compound  symmetry  theory  E$_{f}$ [eV/atom]
Ac$_{2}$Zr$_{3}$O$_{9}$ (actinium zirconium oxide)  Pmma, #51  PBE0  -3.61
Sc$_{4}$Ni$_{3}$PdSb$_{4}$ (scandium nickel palladium antimonide)  P-43m, #215  PBEsol  -0.97
Ag-Ga compound AgGa  R-3m, #166  r2SCAN  0.05
TlO$_{4}$N  Pcca, #54  r²SCAN+rVV10  -0.47
PbNi3O6  C2/m  r²SCAN+rVV10  -1.09
Ba2Cd3P  R32  r2SCAN  -0.59
potassium hexafluoroplumbate(IV)  P31c, #159  r2SCAN  -2.61
PdBr$_{2}$F  Immm, #71  optB86b-vdW  -0.65